Calculated properties

| formula | symmetry | method | remark | configurational energy (I4/mmm ordering taken as zero) [meV atom⁻¹] |
|---|---|---|---|---|
| Sc2TiN3 | Cmcm, No. 63 | DFT (r2SCAN) | doubtful | -0.116 |